{"formula": "CsNa₂Ba₂H₅Br₂", "sg": "I4/mmm, no. 139", "xc": "DFT-r2SCAN", "unit-cell volume [Å³]": 537.6, "number of atoms in the cell": 24, "volume per atom [Å³]": 22.40}
{"formula": "B₇N₄P₃", "sg": "I-4m2, no. 119", "xc": "PET-OMat-S (machine-learned potential)", "unit-cell volume (28 atoms) [Å³]": 228.9, "volume per atom [Å³]": 8.177}
{"formula": "La₂TeSeHF", "sg": "Imm2, no. 44", "xc": "r2SCAN+rVV10", "unit-cell volume [Å³]": 526.6, "number of formula units Z": 4}
{"formula": "calcium lead titanium oxide CaPbTi₂O₆", "sg": "P4mm, no. 99", "xc": "DFT-PBEsol", "unit-cell volume (10 atoms) [Å³]": 120.4}
{"formula": "YNiO(PO4)", "sg": "P21/c", "xc": "r2SCAN+U+rVV10", "unit-cell volume (Z = 4) [Å³]": 387.8}
{"formula": "CsMn₂AsPo", "sg": "P4/mmm, no. 123", "xc": "r2SCAN+rVV10", "unit-cell volume [Å³]": 297.6, "number of formula units Z": 2}
{"formula": "zirconium tantalum carbide ZrTa₅C₆", "sg": "P-3m1, no. 164", "xc": "DFT-r2SCAN", "unit-cell volume (Z = 1) [Å³]": 136.7}
{"formula": "cesium rubidium lanthanum oxide CsRbLa₂O₄", "sg": "P-6m2, no. 187", "xc": "DFT-r2SCAN", "unit-cell volume (8 atoms) [Å³]": 163.6, "volume per atom [Å³]": 20.45}
{"formula": "CrMoN2", "sg": "R-3m", "xc": "DFT-PBEsol", "remark": "not the ground state", "unit-cell volume (hexagonal axes, 12 atoms) [Å³]": 110.9}
{"formula": "rubidium manganese chloride Rb₂MnCl₅", "sg": "P4/mmm, no. 123", "xc": "DFT-r2SCAN", "unit-cell volume [Å³]": 244.3, "number of atoms in the cell": 8}
{"formula": "intermetallic Ti₂V₃Mo", "sg": "R-3m, no. 166", "xc": "DFT-r2SCAN", "unit-cell volume (hexagonal axes, Z = 3) [Å³]": 274.3, "volume per atom [Å³]": 15.24}
{"formula": "zinc rhodium phosphide ZnRhP₂", "sg": "R3m, no. 160", "xc": "DFT-PBEsol", "unit-cell volume (hexagonal axes, Z = 3) [Å³]": 220.6, "volume per atom [Å³]": 18.38}
{"formula": "NbB (niobium monoboride)", "sg": "Pnma, no. 62", "xc": "DFT-r2SCAN", "unit-cell volume (Z = 4) [Å³]": 91.42, "volume per atom [Å³]": 11.43}
{"formula": "TaO₂At", "sg": "Cmcm, no. 63", "xc": "r2SCAN+D3(BJ)", "unit-cell volume (Z = 4) [Å³]": 317.0}
{"formula": "intermetallic NiCu₂Pt", "sg": "P4/mmm, no. 123", "xc": "PET-OMat-S (machine-learned potential)", "unit-cell volume (Z = 1) [Å³]": 50.25, "volume per atom [Å³]": 12.56}
{"formula": "cadmium iron silicide Cd₂Fe₃Si", "sg": "R-3m, no. 166", "xc": "SevenNet-0 (machine-learned potential)", "unit-cell volume (hexagonal axes, 18 atoms) [Å³]": 261.6}